Simulation summary

According to PET-OMat-S (machine-learned potential), Mg4Ru2AlIn (space group C2/m) has a conventional cell volume of 600.2 Å³ and a number of formula units Z of 4.
According to optB86b-vdW, GePtO₄ (space group Cmmm) has a conventional cell volume (12 atoms) of 125.5 Å³ and a volume per atom of 10.45 Å³.
According to DFT-PBEsol, intermetallic SrHfPt₂Bi₂ (space group R3m) has a conventional cell volume (hexagonal axes) of 453.6 Å³ and a number of atoms in the cell of 18.
According to r2SCANh, UVF₆ (uranium vanadium fluoride) (space group Fm3̄m) has a conventional cell volume (32 atoms) of 611.2 Å³ and a volume per atom of 19.10 Å³.
According to DFT-PBEsol, Mn3PtC (space group P-4m2) has a conventional cell volume of 56.27 Å³ and a number of formula units Z of 1.
At the DFT-PBE level, 2H-LiNbS₂ (space group P6₃/mmc) shows a conventional cell volume (8 atoms) of 128.2 Å³.
According to MACE-MPA-0 (machine-learned potential), intermetallic HfPd₂Au₆ (space group C2/m) has a conventional cell volume of 316.1 Å³, a number of atoms in the cell of 18 and a volume per atom of 17.56 Å³.
At the WC level, chalcopyrite copper gallium diselenide shows a conventional cell volume (16 atoms) of 354.4 Å³.
According to MACE-MPA-0 (machine-learned potential), HfSn2 (space group P6422) has a conventional cell volume of 203.1 Å³ and a number of formula units Z of 3.
According to rev-vdW-DF2, europium oxysulfate (space group C2/c) has a conventional cell volume (Z = 4) of 450.4 Å³ and a volume per atom of 12.51 Å³.
According to DFT-PBEsol, intermetallic VCo₂Sn (space group Fm3̄m) has a conventional cell volume of 209.2 Å³ and a number of atoms in the cell of 16.
According to DFT-PBE, intermetallic Co₃Au₂Ag₃Sn₄ (space group P2/m) has a conventional cell volume of 211.8 Å³, a number of atoms in the cell of 12 and a volume per atom of 17.65 Å³.
According to r2SCAN+D3(BJ)-ATM, GeO2 (space group P1) has a conventional cell volume (12 atoms) of 232.3 Å³ and a volume per atom of 19.36 Å³.
According to DFT-HSE06, intermetallic YScCd (space group I4mm) has a conventional cell volume (Z = 2) of 156.6 Å³.
According to GAM, beta-manganese pyrovanadate has a conventional cell volume (22 atoms) of 298.2 Å³.
At the r2SCAN+D4 level, hafnium nitride bromide (space group Pmmn) shows a conventional cell volume of 128.3 Å³, a number of formula units Z of 2 and a volume per atom of 21.38 Å³.
At the DFT-PBEsol level, LaCaNiCu (space group Amm2) shows a conventional cell volume of 177.9 Å³ and a number of atoms in the cell of 8.
According to DFT (LDA), L12 Fe₃Ga (space group Pm3̄m) has a conventional cell volume (4 atoms) of 44.65 Å³ and a volume per atom of 11.16 Å³.
At the DFT-r2SCAN level, Y₂Rh₃PtSi₄ (yttrium rhodium platinum silicide) (space group P4mm) shows a conventional cell volume (Z = 1) of 165.7 Å³ and a volume per atom of 16.57 Å³.
At the DFT-r2SCAN level, intermetallic TaNb₂Mo₂ (space group Cmcm) shows a conventional cell volume of 338.2 Å³, a number of atoms in the cell of 20 and a volume per atom of 16.91 Å³.
According to MACE-MPA-0 (machine-learned potential), LaNi2Si (space group R-3m) has a conventional cell volume (hexagonal axes, 12 atoms) of 211.4 Å³.
According to r2SCAN+rVV10, YZnPO (space group R3̄m) has a conventional cell volume (hexagonal axes, 24 atoms) of 390.5 Å³ and a volume per atom of 16.27 Å³.
According to HSE06+D3, ScSbSe₃ (space group P2₁/m) has a conventional cell volume (Z = 2) of 265.7 Å³.
At the DFT-r2SCAN level, NbPd2P2 (space group P-3m1) shows a conventional cell volume of 78.88 Å³, a number of atoms in the cell of 5 and a volume per atom of 15.78 Å³.
According to DFT-r2SCAN, ZrTi₇V₁₆O₅₆ (zirconium titanium vanadium oxide) (space group R3̄) has a conventional cell volume (hexagonal axes) of 3730 Å³ and a number of formula units Z of 3.
At the DFT-r2SCAN level, InHf₂TaO₈ (indium hafnium tantalum oxide) (space group C2/c) shows a conventional cell volume (48 atoms) of 585.1 Å³.
At the DFT-PBE level, ScSn₂BiO₆ (scandium tin bismuth oxide) (space group Imm2) shows a conventional cell volume of 307.8 Å³ and a number of formula units Z of 2.
According to MACE-MPA-0 (machine-learned potential), Re₃MoS₄Te₄ (space group R3m) has a conventional cell volume (hexagonal axes) of 793.7 Å³ and a number of formula units Z of 3.
At the DFT-r2SCAN level, NaTaS₂ (sodium tantalum sulfide) (space group P6₃/mmc) shows a conventional cell volume (Z = 2) of 144.9 Å³.
At the r2SCAN+U level, LiBiNi₃₀O₃₂ (lithium bismuth nickel oxide) (space group P4/mmm) shows a conventional cell volume of 599.0 Å³ and a number of formula units Z of 1.
At the MACE-MPA-0+D3(BJ) (machine-learned potential) level, ZnSiO3 (space group R3c) shows a conventional cell volume (hexagonal axes) of 256.6 Å³ and a number of atoms in the cell of 30.
At the DFT-r2SCAN level, intermetallic Pb₃Bi (space group Pmm2) shows a conventional cell volume (Z = 1) of 125.2 Å³.